Computed values

Within DFT (PBEsol), C15b MgCu4Sn is found to have a unit cell volume (Z = 4) of 338.5 Å³.
Nb3V3As2 (space group R32) was studied in DFT (PBE), where its unit cell volume (hexagonal axes, 24 atoms) equals 364.8 Å³.
Sc3PdPt2Sn3 (space group P-62m) was studied in PET-OMAD-S (machine-learned potential), where its unit cell volume equals 170.3 Å³, its number of formula units Z equals 1 and its volume per atom equals 18.92 Å³.
Tl8Al (space group I4/mmm) was studied in PET-OMat-S (machine-learned potential), where its unit cell volume equals 540.3 Å³ and its number of atoms in the cell equals 18.
Within DFT (PBEsol), W2Ru2GeSi7 (space group Pm) is found to have a unit cell volume of 161.3 Å³ and a number of formula units Z of 1.
Within r2SCAN meta-GGA, LuYGe2 (space group Amm2) is found to have a unit cell volume of 174.9 Å³ and a number of atoms in the cell of 8.
SrTi3Bi4 (space group Fmmm) was studied in r2SCAN+rVV10, where its unit cell volume equals 1596 Å³ and its number of atoms in the cell equals 64.
bismuth oxytelluride (space group I4/mmm) was studied in HSE06 hybrid DFT, where its unit cell volume equals 200.8 Å³, its number of atoms in the cell equals 10 and its volume per atom equals 20.08 Å³.
ZnGaSnBi3 (space group Imm2) was studied in r2SCAN meta-GGA, where its unit cell volume equals 407.2 Å³ and its number of atoms in the cell equals 12.
orthorhombic heptachromium tricarbide was studied in vdW-DF-cx, where its unit cell volume (Z = 4) equals 366.4 Å³ and its volume per atom equals 9.160 Å³.
Co3InSnS2 (space group R-3m) was studied in DFT (PBE), where its unit cell volume (hexagonal axes) equals 332.0 Å³, its number of formula units Z equals 3 and its volume per atom equals 15.81 Å³.
Within r2SCAN meta-GGA, Sc2CoRu2Ir (space group C2/m) is found to have a unit cell volume (Z = 2) of 187.9 Å³.
ZnV2O4 (space group I41/a) was studied in r2SCAN+U, where its unit cell volume (28 atoms) equals 297.6 Å³.
BaSrO2 (space group Fd-3m) was studied in r2SCAN+rVV10, where its unit cell volume equals 1213 Å³, its number of formula units Z equals 16 and its volume per atom equals 18.95 Å³.
Hf3TaN (space group Pm-3m) was studied in HISS+SOC, where its unit cell volume (5 atoms) equals 87.75 Å³ and its volume per atom equals 17.55 Å³.
Within r2SCAN meta-GGA, Hf2ZrTi3Nb3Ga3 (space group Cmm2) is found to have a unit cell volume (Z = 2) of 431.2 Å³.